HISS gives LuN2Sc [C2/m] a cell volume of 296.0 Å³ and a number of formula units Z of 6.
DFT-HSE06 predicts that RuSSb [P21/c] has a cell volume (Z = 4) of 217.0 Å³.
DFT-PBE gives ThTc2 [P63/mmc] a cell volume (Z = 4) of 233.8 Å³.
DFT-r2SCAN predicts that Sr3SiO [Pnma] has a cell volume (20 atoms) of 513.2 Å³.
DFT-r2SCAN predicts that ZrV [Cmmm] (remark: doubtful) has a cell volume of 75.61 Å³ and a number of atoms in the cell of 4.
DFT-PBEsol gives InSb [P4/mmm] a cell volume (4 atoms) of 111.3 Å³.
PET-OMat-S (machine-learned potential) predicts that AuPt2 [I4/mmm] has a cell volume (Z = 2) of 98.01 Å³.
DFT-PBE predicts that ordered In0.5Ga0.5Sb0.5As0.5 [R3m] has a cell volume (hexagonal axes) of 360.8 Å³, a number of atoms in the cell of 12 and a volume per atom of 30.07 Å³.